DFT results

Crystal	Space group	Case	Method	Remark	Highest zone-center phonon frequency [cm⁻¹]
GeSiC2	P-6m2	+1.5% uniaxial strain along [1-100]	rev-vdW-DF2	without LO-TO splitting	895